Calculated properties

With PBE0, we obtain for orthorhombic Sn2ZnNa2S6 [Fdd2] an enthalpy of formation of -0.82 eV/atom.